Computed values

DFT-HSE06 gives silicon substituting for hafnium complexed with lutetium substituting for hafnium in monoclinic hafnium dioxide (remark: some electrons of Lu_Hf–Si_Hf(-3) may be the host's own; some electrons of Si_Hf(-2) may be the host's own) a binding energy (positive if they attract) (Lu_Hf(-1) + Si_Hf(-2) → Lu_Hf–Si_Hf(-3)) of -0.17 eV.